Calculated properties

## SrNb2V2O11 in Cm, #8, O monovacancy, site 4b at 0.47 0.26 0.74, in the growth that favours it most
r2SCAN with HSE06 band edges results
remark: further charges may be stable; By its imaginary polar vibration the perfect crystal would distort at 0 K, and these numbers are for the undistorted form
formation energy E_f of the defect with charge +2 for a Fermi level at the top of the valence band: -4.85 eV
formation energy E_f of the defect with charge +1 for a Fermi level at the top of the valence band: -1.60 eV

## Ag2VO2(AsO4) in P-1, Ni on V's site, in the growth that favours it most
r2SCAN with HSE06 band edges results
formation energy E_f of the defect with charge -1 for a Fermi level at the top of the valence band: 4.57 eV
formation energy E_f of the defect with charge -2 for a Fermi level at the top of the valence band: 6.27 eV
formation energy E_f of the defect with charge -3 for a Fermi level at the top of the valence band: 8.36 eV